{"formula": "half-Heusler TiIrSn", "xc": "r2SCAN meta-GGA", "ρ_calc [g/cc]": 10.14, "energy relative to the most stable decomposition products [meV atom⁻¹]": 59, "atomisation energy per atom [eV per atom]": 5.69, "DOS(E_F) [per eV per atom]": 0.86}
{"formula": "orthorhombic CdSnSe₂", "sg": "Cmc2₁", "xc": "r2SCAN meta-GGA", "ρ_calc [g/cc]": 5.34, "energy relative to the most stable decomposition products [meV atom⁻¹]": 60, "atomisation energy per atom [eV per atom]": 2.90}
{"formula": "trigonal ScAlCO", "sg": "P3̄m1", "xc": "r²SCAN+rVV10", "ρ_calc [g/cc]": 3.53, "energy relative to the most stable decomposition products [meV atom⁻¹]": 182, "atomisation energy per atom [eV per atom]": 6.41}
{"formula": "rhombohedral FrDy₂AlO₅", "sg": "R32", "xc": "r²SCAN+rVV10", "ρ_calc [g/cc]": 7.82, "energy relative to the most stable decomposition products [meV atom⁻¹]": 55}
{"formula": "trigonal Mg₂O(CN₂)", "sg": "P3̄m1", "xc": "r²SCAN+rVV10", "ρ_calc [g/cc]": 2.89, "energy relative to the most stable decomposition products [meV atom⁻¹]": 34, "atomisation energy per atom [eV per atom]": 5.47}
{"formula": "amorphous Ca68Ti20Fe12", "xc": "r2SCAN meta-GGA", "remark": "a learned potential made the glass; the alloy has partly unmixed; some cells are partly ordered", "density d [g/cc]": 2.11}
{"formula": "LiCoBr2F", "sg": "P-1", "xc": "r²SCAN+U", "ρ_calc [g/cc]": 3.98, "energy relative to the most stable decomposition products [meV atom⁻¹]": 102}
{"formula": "CuAuCrO5", "sg": "C2/m", "xc": "r²SCAN+U", "ρ_calc [g/cc]": 5.74, "energy relative to the most stable decomposition products [meV atom⁻¹]": 65}
{"formula": "CuSn3As5", "sg": "Cm", "xc": "r²SCAN+rVV10", "ρ_calc [g/cc]": 5.75, "energy relative to the most stable decomposition products [meV atom⁻¹]": 87, "atomisation energy per atom [eV per atom]": 3.31, "DOS(E_F) [per eV per atom]": 0.19}
{"formula": "LiMgPdSn-type TiFeCoAl", "xc": "r²SCAN+rVV10", "ρ_calc [g/cc]": 6.63, "energy relative to the most stable decomposition products [meV atom⁻¹]": -20, "atomisation energy per atom [eV per atom]": 5.12}
{"formula": "amorphous Te₆₀Se₃₅P₅", "xc": "r²SCAN+rVV10", "remark": "a learned potential made the glass", "volumetric mass density [g/cc]": 5.201, "elastic modulus [GPa]": 19.148, "average coordination number Z": 2.233, "average bond length d_avg [angstrom]": 2.648, "ΔE_f [eV per atom]": 0.096}
{"formula": "NaGaSi2O6", "sg": "C2/c", "xc": "r2SCAN meta-GGA", "ρ_calc [g/cc]": 3.89, "energy relative to the most stable decomposition products [meV atom⁻¹]": -20, "atomisation energy per atom [eV per atom]": 5.72}
{"formula": "amorphous Ta₇₁N₂₉", "xc": "r2SCAN meta-GGA", "remark": "a learned potential made the glass; some cells are partly ordered", "density d [g/cc]": 15.0}
{"formula": "Mo₆₀Y₂₄Ti₁₆ glass", "xc": "r2SCAN meta-GGA", "remark": "a learned potential made the glass", "density d [g/cc]": 7.29}
{"formula": "amorphous Ge22As14Se53Te11", "xc": "r²SCAN+rVV10", "remark": "a learned potential made the glass", "density d [g/cc]": 4.42}
{"formula": "monoclinic Pd₆AgAu₃In₂", "sg": "Cm", "xc": "DFT (PBEsol)", "ρ_calc [g/cc]": 13.52, "⟨d_NN⟩ [angstrom]": 2.765, "a-axis lattice constant [angstrom]": 8.370, "unit cell dimension b [angstrom]": 7.453, "unit cell dimension c [angstrom]": 6.518, "conventional-cell β [°]": 108.8}
{"formula": "amorphous S₅₇Se₃₁As₁₂", "xc": "r²SCAN+rVV10", "remark": "a learned potential made the glass", "volumetric mass density [g/cc]": 3.003, "elastic modulus [GPa]": 9.911, "average coordination number Z": 2.110, "average bond length d_avg [angstrom]": 2.220, "ΔE_f [eV per atom]": 0.063}
{"formula": "hexagonal YFe₄B", "sg": "P6/mmm", "xc": "r2SCAN meta-GGA", "ρ_calc [g/cc]": 6.82, "energy relative to the most stable decomposition products [meV atom⁻¹]": 22, "atomisation energy per atom [eV per atom]": 4.99, "DOS(E_F) [per eV per atom]": 0.39}
{"formula": "triclinic ordered Sn₀.₅Si₀.₂₅Ge₀.₂₅Se₂", "sg": "P1̄", "xc": "r²SCAN+D3(BJ)", "ρ_calc [g/cc]": 5.522, "⟨d_NN⟩ [angstrom]": 2.544, "a-axis lattice constant [angstrom]": 7.177, "unit cell dimension b [angstrom]": 7.226, "unit cell dimension c [angstrom]": 7.371, "average bond length from Ge to its 6 closest atoms [angstrom]": 2.586}
{"formula": "trigonal Mn₂AsO₆", "sg": "P321", "xc": "r²SCAN+U", "ρ_calc [g/cc]": 5.38}
{"formula": "CdWN2", "sg": "P63/mmc", "xc": "r2SCAN meta-GGA", "ρ_calc [g/cc]": 11.89, "⟨d_NN⟩ [angstrom]": 2.198, "a-axis lattice constant [angstrom]": 2.963, "unit cell dimension c [angstrom]": 11.91, "mean bond length between the Cd site and its 6 nearest neighbours [angstrom]": 2.428}
{"formula": "amorphous HfO₂-La₂O₃-MgO (20.9 mol% MgO and 16.3 mol% La₂O₃, balance HfO₂)", "xc": "r²SCAN+rVV10", "remark": "a learned potential made the glass", "volumetric mass density [g/cc]": 7.682, "elastic modulus [GPa]": 114.405, "cation coordination number (mean)": 6.216, "average bond length d_avg [angstrom]": 2.224, "ΔE_f [eV per atom]": -3.635}
{"formula": "triclinic BiMnF₆", "sg": "P1̄", "xc": "r²SCAN+U+rVV10", "ρ_calc [g/cc]": 5.52, "energy relative to the most stable decomposition products [meV atom⁻¹]": 60}
{"formula": "amorphous Zn₀.₆₅In₀.₂₅Sn₀.₁O₁.₂₂₅", "xc": "r²SCAN+rVV10", "remark": "a learned potential made the glass", "volumetric mass density [g/cc]": 6.188, "elastic modulus [GPa]": 103.783, "cation coordination number (mean)": 4.763, "average bond length d_avg [angstrom]": 2.053, "ΔE_f [eV per atom]": -1.642}